Simulation summary

Task: estimate the MACE-MPA-0 (machine-learned potential) result for B1 C2 Ca3 La6 Sn3 [C2/m].
Answer: unit cell volume 827.0 Å³, number of formula units Z 2 and volume per atom 27.57 Å³

Q: What does GGA-PBEsol give for CsRbCa2Sb2 [P4mm]?
A: The unit cell volume is 245.5 Å³ and the number of formula units Z is 1.

Task: estimate the GGA-PBEsol result for Al1 Ga2 Sb3 [Cm].
Answer: unit cell volume (Z = 4) 691.8 Å³

Q: What does GGA-PBEsol give for AlB2-type ThNi2?
A: The unit cell volume is 52.91 Å³ and the number of formula units Z is 1.

Q: What does GGA-PBEsol give for Ir3 Mo1 Zr4 [I4/mmm]?
A: The unit cell volume (16 atoms) is 278.8 Å³ and the volume per atom is 17.42 Å³.

Q: What does r²SCAN give for Mg1 Pt6 W1 [P4/mmm]?
A: The unit cell volume (Z = 1) is 122.0 Å³ and the volume per atom is 15.25 Å³.

Q: What does r²SCAN+U give for MgNiF6 [R-3]?
A: The unit cell volume (hexagonal axes) is 263.0 Å³ and the number of atoms in the cell is 24.

Task: estimate the GGA-PBE result for 2H-BaCoO3 [P6_3/mmc].
Answer: unit cell volume (Z = 2) 134.1 Å³

Q: What does Stillinger-Weber (force field) give for 6H-ZnS?
A: The unit cell volume is 237.0 Å³, the number of formula units Z is 6 and the volume per atom is 19.75 Å³.

Q: What does GGA-PBEsol give for C2 Mg1 [C2/c]?
A: The unit cell volume is 143.0 Å³, the number of formula units Z is 4 and the volume per atom is 11.92 Å³.

Task: estimate the revPBE+D3 result for α-quartz-type GaAsO4 [P3121].
Answer: unit cell volume 247.9 Å³ and number of formula units Z 3

Task: estimate the r²SCAN result for Ca1 N4 Si2 Sr1 [P2_1].
Answer: unit cell volume 200.8 Å³ and number of formula units Z 2

Task: estimate the PET-OMat-S+D3(BJ) (machine-learned potential) result for Bi1 Cl5 La2 Na2 [I4/mmm].
Answer: unit cell volume 682.2 Å³ and number of atoms in the cell 20

Q: What does optB88-vdW give for La3 Te4 [R-3m]?
A: The unit cell volume (hexagonal axes, 21 atoms) is 797.0 Å³.

Task: estimate the GGA-PBEsol result for Li5 Na1 Se6 [R32].
Answer: unit cell volume (hexagonal axes) 716.1 Å³ and number of formula units Z 3

Task: estimate the r²SCAN result for Ag1 Gd1 Mg8 [P2_1/m].
Answer: unit cell volume (20 atoms) 457.4 Å³ and volume per atom 22.87 Å³